Computed values

The (W_Hf–Sr_Hf) defect complex in monoclinic hafnium oxide was studied in HSE06 (remark: the host may rearrange around Sr_Hf(0)), where its E_bind for neutral pair from neutral constituents (isolated defects minus complex) equals 5.10 eV.
Within r²SCAN, the (Hf_Ga–Al_Ga) defect complex in β-gallium oxide in C2/m, No. 12 is found to have an E_bind for (Al_Ga–Hf_Ga)^{+} from Al_Ga^{0} + Hf_Ga^{+} (isolated defects minus complex) of 0.03 eV.